Calculated properties

| crystal | space group | case | method | remark | result |
|---|---|---|---|---|---|
| Mg2CuIn | P6_3/mmc, No. 194 | - | DFT (r2SCAN) | - | elastic constant (C11) 120 GPa; elastic constant (C12) 68.1 GPa; elastic constant (C13) 19.9 GPa; elastic constant (C33) 111 GPa; elastic constant (C44) 25.0 GPa |
| Fe2CoAl | P4mm, No. 99 | - | DFT (r2SCAN) | - | largest spin moment within a sphere 2.93 μB |
| ordered Ga0.375Al0.625Sb | R3m, No. 160 | - | DFT-PBEsol | - | hole mass (harmonic mean over directions) 0.100 m_e; shear modulus (Hill average) 29.81 GPa; Young's modulus (Hill average) 75.30 GPa; elastic constant C11 97.87 GPa; elastic constant C12 33.18 GPa |
| AgC4N3 | Ima2, No. 46 | - | r2SCAN+rVV10 | - | shear modulus 4.2 GPa; Young's modulus 12.2 GPa; Poisson ratio 0.43; density 2.77 g/cm³; hydrostatic bulk modulus 21.2 GPa; universal anisotropy index 8.6 |
| (001) BeB4C2N2 surface | Pnma, No. 62 | - | DFT (r2SCAN) | - | surface energy 0.67 J/m² |
| K3VO(CO3)(O2)2 | Cm, No. 8 | electron transport | HSE06 + SOC | The electrons are so heavy that they may hop rather than move in bands, which the calculation assumes | highest power factor over relaxation time (300 K) 4.8 ×10¹⁰ W/(m K² s); highest power factor over relaxation time (600 K) 3.6 ×10¹⁰ W/(m K² s); highest power factor over relaxation time (900 K) 2.7 ×10¹⁰ W/(m K² s) |
| BiSbTe2S | R3m, No. 160 | holes | r2SCAN + SOC | The undoped crystal's own electrons and holes change the coefficient by 10 μV/K or more up to 10¹⁸ per cm³ at 300 K, up to 10¹⁹ at 600 K and up to 10²⁰ at 900 K, and the second set's often at heavier doping and lower temperature too. Those values hang on the gap, and on giving electrons and holes the same relaxation time. r2SCAN usually makes a gap too narrow. HSE06 gives these bands a gap of 0.05 eV | Seebeck coefficient at 600 K (doping 1e+19 per cm³) 246 μV/K; Seebeck coefficient at 600 K (doping 1e+20 per cm³) 212 μV/K; Seebeck coefficient at 600 K (doping 1e+21 per cm³) 94 μV/K |
| VMo2 | C2/m, No. 12 | - | DFT (r2SCAN) | - | states at the Fermi level 0.54 per eV per atom |
| Tl2FeF5 | P4/mmm, No. 123 | - | r2SCAN+U | has imaginary modes | most imaginary phonon frequency -46 cm-1; highest phonon frequency 565 cm-1; highest longitudinal phonon frequency at gamma 531 cm-1 |
| BiSe2 | C2/m, No. 12 | - | r2SCAN + SOC | The undoped crystal's own electrons and holes change the coefficient by 10 μV/K or more up to 10¹⁸ per cm³ at 600 K and up to 10¹⁹ at 900 K, and the second set's often at heavier doping and lower temperature too. Those values hang on the gap, and on giving electrons and holes the same relaxation time. r2SCAN usually makes a gap too narrow. HSE06 gives these bands a gap of 0.70 eV | undoped conductivity over relaxation time (300 K) 0.00011 ×10¹⁸ per Ω m s; undoped conductivity over relaxation time (600 K) 0.038 ×10¹⁸ per Ω m s; undoped conductivity over relaxation time (900 K) 0.38 ×10¹⁸ per Ω m s |
| Mg2Ir3Al9 | Cmcm | - | DFT (r2SCAN) | - | permittivity at 633 nm (ε1) 0.44; permittivity at 633 nm (ε2) 16 |
| Ca2Pd6Sb3 | P-62m | (10-10) surface, 6.6 Å film | hybrid DFT (HSE06) | - | calculated band gap 0.00 eV |
| Fe5Co3 | C2/m, No. 12 | - | DFT (r2SCAN) | - | net magnetic moment 2.43 μB per atom |
| MnP4O12 | P2_1/c, No. 14 | - | r2SCAN+U | - | mean electron effective mass 2.00 electron masses |
| Ta4Rh5Sb5 | I-4, No. 82 | - | DFT (r2SCAN) | - | mean Bader basin volume (Ta) 15.4 Å³; mean Bader basin volume (Rh) 20.9 Å³; mean Bader basin volume (Sb) 24.6 Å³ |
| Pb2AsI | R-3m, No. 166 | - | r2SCAN+rVV10 | - | shear modulus 21 GPa; Young's modulus 54 GPa |
| ZrCuZn | P-62m | - | DFT (r2SCAN) | - | plasma frequency 3.05 eV; rms Fermi velocity 2.90 ×10⁵ m/s; resistivity times mean free path 16.1 ×10⁻¹⁶ Ω m²; lowest plasma frequency 1.84 eV; highest plasma frequency 4.59 eV; resistivity times mean free path along best axis 7.09 ×10⁻¹⁶ Ω m² |
| YPdPt4Al2 | I4/mmm, No. 139 | - | DFT (r2SCAN) | - | net magnetic moment 0.00 μB per atom |
| LiEuCu2F8 | I422, No. 97 | - | DFT (r2SCAN) | - | calculated least direct gap 0.81 eV |
| La2Ni5Si3 | Ibam, No. 72 | - | DFT (r2SCAN) | - | nearest neighbours (Ni–Si) 2.31 Å; nearest neighbours (La–Ni) 3.03 Å |
| ordered ZnSe0.25Te0.75 | Cm, No. 8 | - | PET-OMat-S (machine-learned potential) | - | formation energy -0.52 eV per atom |
| Ti4IrIn | C2/m, No. 12 | - | DFT (r2SCAN) | - | mean Bader charge (Ti) 0.76 e; mean Bader charge (Ir) -2.10 e; mean Bader charge (In) -0.93 e |
| CoNi3 | P63/mmc | - | PBEsol+DMFT at 600 K with a fixed double counting | - | magnetic ions' share of the states at the poorer edge of the gap by DMFT, taken as 0 if there is no gap or a wide band sets it 0.00 %; mean lasting moment of the Co atoms by DMFT 1.24 μB |
| CdMgSe (Cd content 37.5%)/GaAs0.125P0.0625Sb0.8125 heterojunction, strained to Cd0.375Mg0.625Se (110) | - | - | HSE06 + SOC | this method failed a lab check: barrier for electrons | electron barrier from the first layer into the second 0.025 eV |
| Sb2O2Se | Immm | at 2 GPa | rMS-RPBEl | - | density of states within about 0.2 eV of the Fermi level 0.084 states/eV per atom |
| CaNb2O6 | C2/m, No. 12 | temperature: 600 K | DFT (r2SCAN) | - | lattice thermal conductivity (a) 3.2 W/(m K); lattice thermal conductivity (b) 5.1 W/(m K); lattice thermal conductivity (c) 2.4 W/(m K) |
| ScCd2BiO6 | R3, No. 146 | - | SevenNet-0 (machine-learned potential) | - | lowest optical phonon at the zone centre (negative if imaginary) 77.53 cm⁻¹ |
| Sc2InAlN4 | Pm, No. 6 | +1% biaxial strain parallel to (010) | DFT (LDA) | - | calculated band gap 1.90 eV |
| two-layer pseudowollastonite (CaSiO3) | C2/c, No. 15 | C_O defect, 8f site, fractional coordinates 0.11, 0.31, 0.75 | r2SCAN with HSE06 band edges | further charges may be stable | transition level below conduction band (+4/+3) 6.03 eV; transition level above valence band (+3/+2) 0.84 eV; transition level below conduction band (+3/+2) 5.70 eV; transition level above valence band (+2/+1) 1.66 eV; transition level below conduction band (+2/+1) 4.88 eV |
| Ag2S2O5 | Imm2, No. 44 | - | r2SCAN+rVV10 | - | density 4.73 g/cm³; energy above competing phases 171 meV/atom; cohesive energy 3.79 eV/atom |
| (XeF2)(IF5) | I4/m | - | r2SCAN+rVV10 | - | gap slope with pressure -94.5 meV/GPa; calculated gap slope with log volume 1.66 eV; calculated least direct gap slope with log volume 1.39 eV; hydrostatic bulk modulus 17.5 GPa |
| Dy5Mn2O12 | C2/m, No. 12 | - | r2SCAN+U | 4f levels left out | calculated whole band gap of the insulating spin 2.97 eV |